With HSE06, we obtain for NiIr2O6 (P42/mnm) a calculated minimum direct band gap of 0.75 eV. With r2SCAN, we obtain for RhPt$_2$Ag (P4/mmm) an absolute local spin moment on Rh including SOC of 0.96 μB, an absolute local spin moment on Pt including SOC of 0.29 μB and a total spin mag. moment incl. SO coupling of 1.51 μB per formula unit. With r2SCAN, we obtain for Ba$_3$Zn$_5$In$_2$O$_{11}$ (F-43m) (T/K = 600) a percentage ratio of third-order to harmonic forces under classical thermal sampling of 29, a 4ph percentage of the scattering rate of heat-carrying modes of 10 and a coherence contribution to lattice thermal conductivity in percent of 35. With r2SCAN, we obtain for Ag$_2$PdF$_5$ (C2/c) a m*$_h$,∥c of 0.51 m_e and an effective mass of holes in the b direction of 16 m_e.